Calculated properties

r2SCAN+rVV10 shifted to the HSE06 gap run on C11H16O5 (P-1) finished: photon energy hν at the 1 per micron onset of direct absorption = 5.37 eV, calculated energy difference ΔE (absorption onset minus band gap) = 0.16 eV, photon energy hν at the 10 per micron onset of direct absorption = 7.29 eV, linear absorption coefficient (direct transitions, 589 nm) = 0.00 per μm, maximum theoretical PV efficiency for a 0.5-micrometer-thick absorber (direct absorption only) = 0.0 %
r2SCAN+U shifted to the HSE06 gap run on zinc chromium rhodium oxide ZnCrRhO4 (Imma) finished: photon energy hν at the 1 per micron onset of direct absorption = 3.58 eV, calculated energy difference ΔE (absorption onset minus band gap) = 0.56 eV, photon energy hν at the 10 per micron onset of direct absorption = 3.89 eV, linear absorption coefficient (direct transitions, 589 nm) = 0.00 per μm, maximum theoretical PV efficiency for a 0.5-micrometer-thick absorber (direct absorption only) = 0.9 %
r2SCAN shifted to the HSE06 gap run on lanthanum magnesium tin oxide La2MgSnO6 (R-3) finished: photon energy hν at the 1 per micron onset of direct absorption = 6.11 eV, calculated energy difference ΔE (absorption onset minus band gap) = 0.12 eV, photon energy hν at the 10 per micron onset of direct absorption = 6.30 eV, linear absorption coefficient (direct transitions, 589 nm) = 0.00 per μm, maximum theoretical PV efficiency for a 0.5-micrometer-thick absorber (direct absorption only) = 0.0 %
r2SCAN shifted to the HSE06 gap run on sodium bismuth palladium fluoride NaBiPd2F8 (I422) finished: photon energy hν at the 1 per micron onset of direct absorption = 3.37 eV, calculated energy difference ΔE (absorption onset minus band gap) = 0.16 eV, photon energy hν at the 10 per micron onset of direct absorption = 4.16 eV, linear absorption coefficient (direct transitions, 589 nm) = 0.00 per μm, maximum theoretical PV efficiency for a 0.5-micrometer-thick absorber (direct absorption only) = 1.9 %
r2SCAN+rVV10 shifted to the HSE06 gap run on CdHCl3 (P2_1/m) finished: photon energy hν at the 1 per micron onset of direct absorption = 5.39 eV, calculated energy difference ΔE (absorption onset minus band gap) = 0.34 eV, photon energy hν at the 10 per micron onset of direct absorption = 6.05 eV, linear absorption coefficient (direct transitions, 589 nm) = 0.00 per μm, maximum theoretical PV efficiency for a 0.5-micrometer-thick absorber (direct absorption only) = 0.0 %
r2SCAN+rVV10 shifted to the HSE06 gap run on N3SO2F (Cc) finished: photon energy hν at the 1 per micron onset of direct absorption = 6.15 eV, calculated energy difference ΔE (absorption onset minus band gap) = 0.08 eV, photon energy hν at the 10 per micron onset of direct absorption = 6.82 eV, linear absorption coefficient (direct transitions, 589 nm) = 0.00 per μm, maximum theoretical PV efficiency for a 0.5-micrometer-thick absorber (direct absorption only) = 0.0 %
r2SCAN shifted to the HSE06 gap run on Er2CuB4O10 (P2_1/c) (remark: 4f levels left out) finished: photon energy hν at the 1 per micron onset of direct absorption = 3.96 eV, calculated energy difference ΔE (absorption onset minus band gap) = 0.12 eV, photon energy hν at the 10 per micron onset of direct absorption = 5.03 eV, linear absorption coefficient (direct transitions, 589 nm) = 0.00 per μm, maximum theoretical PV efficiency for a 0.5-micrometer-thick absorber (direct absorption only) = 0.0 %
r2SCAN+U+rVV10 shifted to the HSE06 gap run on cesium chromium chloride CsCrCl3 (C2/c) finished: photon energy hν at the 1 per micron onset of direct absorption = 3.28 eV, calculated energy difference ΔE (absorption onset minus band gap) = 0.05 eV, photon energy hν at the 10 per micron onset of direct absorption = 5.92 eV, linear absorption coefficient (direct transitions, 589 nm) = 0.00 per μm, maximum theoretical PV efficiency for a 0.5-micrometer-thick absorber (direct absorption only) = 1.1 %